DFT results

Measurements on GeO2 (phase not stated) find a density of 4.25 g/cm³. Measurements on GeO2 (tetragonal, P42/mnm) find a cohesive energy of 4.9919 eV per atom (0 K). germanium(IV) oxide (GeO₂) (#141) was studied in r2SCAN, where its ΔE_hull equals 83 meV atom⁻¹, its E_coh per atom equals 4.92 eV/atom and its crystal density equals 5.60 g/cc. Within r2SCAN, Rb₂TcCl₂F₄ (#12) is found to have a ΔE_hull of 46 meV atom⁻¹, an E_coh per atom of 3.97 eV/atom and a crystal density of 3.62 g/cc.